* InGaP₂ [No. 156]: PBE volume of the unit cell 94.44 Å³, number of formula units Z 1
* CsMnP [No. 129]: r2SCAN+rVV10 volume of the unit cell 157.9 Å³, number of formula units Z 2, volume per atom 26.31 Å³
* Ba₃S₂Se [No. 164]: LDA volume of the unit cell 192.3 Å³, number of atoms in the cell 6
* BaPbZrHfO₆ [No. 99]: PBE volume of the unit cell 148.1 Å³, number of atoms in the cell 10
* NaLi₂VO₄ [No. 31]: PBE volume of the unit cell (16 atoms) 193.3 Å³
* NpPuO₄ [No. 123]: r²SCAN volume of the unit cell (6 atoms) 79.50 Å³
* NbPtAl [No. 194]: r²SCAN volume of the unit cell 94.80 Å³, number of atoms in the cell 6
* GaAl(BO₃)₂ [No. 148]: HSE06 volume of the unit cell (hexagonal axes) 246.9 Å³, number of formula units Z 3
* Na₂LiWO₃Br₃ [No. 146]: PET-OMAD-S (machine-learned potential) volume of the unit cell (hexagonal axes) 574.0 Å³, number of formula units Z 3, volume per atom 19.13 Å³
* L12 CuAu₃: PBEsol volume of the unit cell 62.62 Å³, number of formula units Z 1, volume per atom 15.65 Å³
* IrPd [No. 123]: PET-OMat-S (machine-learned potential) volume of the unit cell 29.55 Å³, number of atoms in the cell 2
* TaNb₃B₂C₂ [No. 8]: r²SCAN volume of the unit cell 174.6 Å³, number of formula units Z 2, volume per atom 10.91 Å³
* Sc2AlN3 [R3]: PBEsol volume of the unit cell (hexagonal axes) 439.2 Å³, number of formula units Z 6
* Li₇MgMn₆Se₇Br₇ [No. 143]: r2SCAN+U+rVV10 volume of the unit cell (Z = 1) 711.2 Å³
* Zr₄MoN₅ [No. 166]: r²SCAN volume of the unit cell (hexagonal axes, Z = 3) 350.0 Å³, volume per atom 11.67 Å³
* Y₉Mg₅Ni₄ [No. 123]: r²SCAN volume of the unit cell 436.5 Å³, number of atoms in the cell 18
* C₈H₁₂BGaIN₄S₂ [No. 12]: r2SCAN+rVV10 volume of the unit cell 1348 Å³, number of atoms in the cell 116, volume per atom 11.62 Å³
* SrMgIrGa [No. 160]: LDA volume of the unit cell (hexagonal axes, Z = 3) 264.7 Å³
* L21 MnNi₂Ge: PBEsol volume of the unit cell 186.8 Å³, number of atoms in the cell 16
* Hf₂Se [No. 194]: LDA volume of the unit cell 118.7 Å³, number of atoms in the cell 6
* Ga₂SbSe₄ [No. 87]: PBEsol volume of the unit cell (Z = 2) 349.7 Å³, volume per atom 24.98 Å³
* RbLi₂FeO₃ [No. 63]: PBE+U volume of the unit cell 367.4 Å³, number of atoms in the cell 28
* W₃As₄ [No. 139]: r²SCAN volume of the unit cell 226.3 Å³, number of formula units Z 2
* β-Bi₂Mo₂O₉: PBE0 volume of the unit cell 1568 Å³, number of formula units Z 8, volume per atom 15.08 Å³
* Ba₃ZnV₄(PO₄)₈ [No. 1]: r2SCAN+U volume of the unit cell 649.0 Å³, number of atoms in the cell 48
* SnGe₃O₄ [No. 146]: HSE06 volume of the unit cell (hexagonal axes) 370.2 Å³, number of formula units Z 3
* ordered Ga₀.₅Al₀.₅P [No. 115]: RPBE volume of the unit cell 172.6 Å³, number of atoms in the cell 8
* HfAgNiCu [Pmmm]: PBEsol volume of the unit cell (Z = 1) 58.89 Å³
* RhAuSn₂ [No. 164]: r²SCAN volume of the unit cell 82.60 Å³, number of atoms in the cell 4
* TiV₃C₂P₂ [No. 156]: WC volume of the unit cell 89.39 Å³, number of atoms in the cell 8
* Ge₅Si₃C₂ [No. 8]: PET-OMat-S (machine-learned potential) volume of the unit cell 348.5 Å³, number of formula units Z 2
* NiSn₂ [No. 164]: PBEsol volume of the unit cell 59.48 Å³, number of atoms in the cell 3